inverse trirutile Mn2TeO6(110) surface (P42/mnm) by r²SCAN+U → surface formation energy 0.83 J/m2
MgSmPd4In2 (R-3m) by MACE-MPA-0 (machine-learned potential) → enthalpy of formation -0.70 eV/atom
BaCdAsF (P4/nmm) by GW (G0W0 from HSE06) → computed minimum direct band gap 1.947 eV
Hf6AuGa (Pm-3) by r²SCAN → interband ε2 at 0.5 eV 62, interband ε2 at 0.75 eV 66, interband ε2 at 1 eV 51, interband ε2 at 1.25 eV 39, interband ε2 at 1.5 eV 39, interband ε2 at 2 eV 29
K3SbSe4 (R3c) by r²SCAN+rVV10 → n-type DOS effective mass 0.72 m₀, electron effective density of states (Nc) at 300 K 1.5e+19 per cm³, CB1–CB2 separation 0.23 eV, hole eff. mass 1.6 m₀, density of states effective mass of holes 2.5 m₀, valence band effective density of states Nv at 300 K 1e+20 per cm³
Na3SeO4H (P-43m) by r²SCAN → lowest ω_opt(Γ) (< 0 if imaginary) 130.4 cm-1, mean high-frequency relative permittivity 2.713, directionally averaged long-wavelength refractive index 1.647, double refraction (ne − no) 0.000
Y2Ir2Sn (C2/c) by r²SCAN → resistivity × MFP, worst axis 29.3 ×10⁻¹⁶ Ω m²
Na4OsO5 (I4) by r²SCAN shifted to the HSE06 gap → zero-frequency electronic refractive index 2.24, high-frequency dielectric constant ε∞ 5.01, static electronic birefringence 0.410, Δn(589 nm) 0.977, direct optical absorption onset E_onset at 1 μm⁻¹ 1.68 eV, computed absorption onset energy minus bandgap 0.07 eV
CsAl(NH2)4 (P4/n) by r²SCAN+rVV10 → centroid of the Cs-projected phonon DOS 56 cm-1, centroid of the Al-projected phonon DOS 426 cm-1, centroid of the N-projected phonon DOS 477 cm-1, centroid of the H-projected phonon DOS 1631 cm-1
CaB2O2(OH)4 (C2/c), free holes by HSE06 with spin–orbit coupling → maximum power factor divided by relaxation time at 300 K 14 ×10¹⁰ W/(m K² s), maximum power factor divided by relaxation time at 600 K 23 ×10¹⁰ W/(m K² s), maximum power factor divided by relaxation time at 900 K 24 ×10¹⁰ W/(m K² s)
hexagonal ScRuSi by r²SCAN → enthalpy of formation -0.97 eV/atom
AgZn2AlSe4 (I-42m), Vac_Se center by DD-RSH-CAM → charge-state transition level (2+/0) referenced to the VBM 1.35 eV, charge-state transition level (2+/0) under the CBM 1.49 eV, charge-state transition level (0/-) referenced to the VBM 2.75 eV, charge-state transition level (0/-) under the CBM 0.08 eV
SrAlSi5O2N7 (P1) by r²SCAN → computed electronic band gap 3.97 eV
CdSc2Se4 (Fd-3m), interstitial Se by r²SCAN+rVV10 with HSE06 band edges → 300 K emission peak width (FWHM) for capture of a CBM electron by the +1 charge state 0.27 eV
KVF4 (Pna21) by r²SCAN+U → energy above the ground-state hull 0.0 meV per atom, ρ_calc 3.05 g/cm³
InVO2F4 (P2/c) by r²SCAN+rVV10 → compression modulus 38 GPa